Calculated properties

Crystal	Symmetry	Method	Conventional cell volume (hexagonal axes) [Å³]	Number of formula units Z
Rb6(As2O7)(ClO4)2	R-3m	r²SCAN+rVV10	1432	3